Simulation summary

La₂CuAg₃ (Pmm2) was studied in r²SCAN, where its elastic constant (C44) equals 11.1 GPa, its elastic constant (C55) equals 18.6 GPa and its elastic constant (C66) equals 19.9 GPa. Li2PbO3 (C2/c) was studied in r²SCAN, where its elastic constant (C11) equals 136 GPa, its elastic constant (C12) equals 53.8 GPa, its elastic constant (C13) equals 39.0 GPa, its elastic constant (C22) equals 195 GPa, its elastic constant (C23) equals 63.9 GPa and its elastic constant (C33) equals 236 GPa.